First-principles data

Q: What does r²SCAN give for SrLaCu4 intermetallic (P6/mmm, #191)?
A: The magnetic moment is 0.00 μB/formula unit.

Task: estimate the r²SCAN result for Ti3Pb intermetallic (Pm-3n, #223) (remark: another spin order may be lower).
Answer: magnetic moment 3.45 μB/formula unit

Q: What does r2SCAN+rVV10 give for CdTe (cadmium telluride)?
A: The magnetic moment is 0.00 μB/formula unit.

Q: What does LDA give for Sr2CoO2Cl2 (I4/mmm) (remark: other calculations of this phase find no net moment)?
A: The magnetic moment is 2.24 μB/formula unit.

Q: What does r²SCAN give for Ca2CdWO6 (calcium cadmium tungsten oxide) (P21/c, #14)?
A: The magnetic moment is 0.00 μB/formula unit.

Task: estimate the PBEsol+U result for LiCrS2 (lithium chromium sulfide) (P-3m1, #164) (remark: not the ground state).
Answer: magnetic moment 3.0 μB/formula unit

Task: estimate the r2SCAN+rVV10 result for RbGdZnSe3 (rubidium gadolinium zinc selenide) (Cmcm, #63).
Answer: magnetic moment 0.00 μB/formula unit

Task: estimate the r²SCAN result for CuCdGaS3 (P-4).
Answer: magnetic moment 0.00 μB/formula unit

Task: estimate the r²SCAN result for Ta2CoB3 (tantalum cobalt boride) (P6/mmm, #191).
Answer: magnetic moment 0.00 μB/formula unit

Q: What does r²SCAN give for AcVO4 (actinium vanadium oxide) (P21/c, #14)?
A: The magnetic moment is 0.00 μB/formula unit.

Q: What does PW91 give for L10 PtFe?
A: The magnetic moment is 3.28 μB/formula unit.

Q: What does r²SCAN give for Ni2PdO4 (nickel palladium oxide) (Cmmm, #65)?
A: The magnetic moment is 0.00 μB/formula unit.

Q: What does PBEsol give for Mn3FeAl4 intermetallic (P4/mmm, #123)?
A: The magnetic moment is 6.03 μB/formula unit.

Task: estimate the r2SCAN+rVV10 result for P2O5 (Pnma, #62).
Answer: magnetic moment 0.00 μB/formula unit

Q: What does r2SCAN+rVV10 give for CsRh2As2 (cesium rhodium arsenide) (I4/mmm, #139)?
A: The magnetic moment is 0.00 μB/formula unit.

Task: estimate the optB88-vdW result for Cr2N (chromium nitride) (P-31m, #162) (remark: in its own antiferromagnetic order).
Answer: magnetic moment 0.00 μB/formula unit